First-principles data

Compound, Space group, System, Theory, Remark, Result
Ag2Se, P212121, holes, r2SCAN + spin-orbit coupling, "The undoped crystal's own electrons and holes change the coefficient by 10 μV/K or more up to 10²⁰ per cm³ at 300 K, up to 10²⁰ at 600 K and up to 10²¹ at 900 K, and the second set's often at heavier doping and lower temperature too. Those values, of which some even have their sign reversed, hang on the overlap, and on giving electrons and holes the same relaxation time. r2SCAN can close a real gap. HSE06 gives these bands no gap", maximum power factor per unit relaxation time (PF/τ) at 300 K 9.4 ×10¹⁰ W/(m K² s); maximum power factor per unit relaxation time (PF/τ) at 600 K 31 ×10¹⁰ W/(m K² s); maximum power factor per unit relaxation time (PF/τ) at 900 K 43 ×10¹⁰ W/(m K² s)
CrIn2Se2S2, Imma, spins alternating (110) planes, vdW-DF2, -, net magnetization 0.00 μ_B/atom
Ca₂TiSnSi₂O₁₀, "P1̄, No. 2", "nitrogen substituting for oxygen, site 2i at 0.1 0.68 0.87", r2SCAN with HSE06 band edges, further charges may be stable, "PL FWHM (300 K, electron capture, initial charge 0) 0.81 eV"
Mg₂CoN₂, "C2/m, No. 12", -, r2SCAN, -, elastic stiffness constant C44 39.3 GPa; elastic stiffness constant C55 67.3 GPa; elastic stiffness constant C66 72.0 GPa; elastic stiffness constant C15 31.4 GPa; elastic stiffness constant C25 -9.8 GPa; elastic stiffness constant C35 36.5 GPa
Sr₄MgZn₃, "Pmm2, No. 25", "lanthanum substituting for strontium (next to 2 Mg and 5 Zn), 1 in 16", PBEsol, -, D(E) averaged from about 0.4 eV below to about 0.4 eV above EF 0.952 states/eV per atom
Fe2SbTe3, Pm, -, r2SCAN, -, density of states at the Fermi energy 0.10 per eV per atom
BaInSn₃, "Cmcm, No. 63", -, r2SCAN, -, shear modulus 11.5 GPa; Young's modulus of elasticity 31.6 GPa; transverse contraction ratio 0.37; ρ 6.31 g/cm3; modulus of hydrostatic compression 42.0 GPa; universal anisotropy index A^U 3.3
BaIr₄Si₄, "I4/m, No. 87", -, r2SCAN, -, "free-carrier plasma frequency 3.05 eV; r.m.s. Fermi speed 3.92 ×10⁵ m/s; product of electrical resistivity ρ and carrier mean free path λ 24.5 ×10⁻¹⁶ Ω m²; smallest intraband plasma frequency 1.69 eV; ωp,max 4.70 eV; electrical resistivity times electron mean free path (ρ·λ) for transport along the best axis 11.9 ×10⁻¹⁶ Ω m²"